Sr3TeS2 (space group P-3m1) by r²SCAN with spin–orbit coupling → Seebeck tensor component S_aa at 900 K without doping -307 uV/K, undoped c-axis Seebeck coefficient at 900 K -1108 uV/K
ZrTi2Ni9 (space group R-3m) by r²SCAN with spin–orbit coupling (remark: The undoped crystal's own electrons and holes change the coefficient by 10 μV/K or more up to 10²¹ per cm³ at 300 K, up to 10²¹ at 600 K and up to 10²¹ at 900 K, and the second set's often at heavier doping and lower temperature too. Those values, of which some even have their sign reversed, hang on the overlap, and on giving electrons and holes the same relaxation time. HSE06 gives these bands no gap) → thermopower S (undoped, T = 300 K) -15 uV/K, thermopower S (undoped, T = 600 K) -5 uV/K, thermopower S (undoped, T = 900 K) 8 uV/K
hexagonal KSnAs (space group P6_3mc, #186) by HSE06 with spin–orbit coupling → Seebeck tensor component S_aa at 600 K without doping -728 uV/K, Seebeck tensor component S_aa at 900 K without doping -560 uV/K, undoped c-axis Seebeck coefficient at 600 K 214 uV/K, undoped c-axis Seebeck coefficient at 900 K 240 uV/K
monoclinic RuPS (space group P2_1/c, #14) by r²SCAN with spin–orbit coupling (remark: The undoped crystal's own electrons and holes change the coefficient by 10 μV/K or more up to 10¹⁸ per cm³ at 600 K and up to 10¹⁹ at 900 K, and the second set's often at heavier doping and lower temperature too. Those values hang on the gap, and on giving electrons and holes the same relaxation time. r2SCAN usually makes a gap too narrow. HSE06 gives these bands a gap of 1.23 eV) → S (undoped, highest-σ direction, 600 K) 187 uV/K, S (undoped, highest-σ direction, 900 K) 46 uV/K, intrinsic S at T = 600 K along the principal axis with the second-largest σ 331 uV/K, intrinsic S at T = 900 K along the principal axis with the second-largest σ 338 uV/K, Seebeck coeff. (intrinsic, 3rd most conductive direction, 600 K) -234 uV/K, Seebeck coeff. (intrinsic, 3rd most conductive direction, 900 K) -121 uV/K
hexagonal SrGaSbO (space group P6_3mc, #186) by r²SCAN with spin–orbit coupling → thermopower S (undoped, T = 900 K) -55 uV/K
wurtzite-stannite Cu2HgSiS4 by HSE06 with spin–orbit coupling → thermopower S (undoped, T = 900 K) -618 uV/K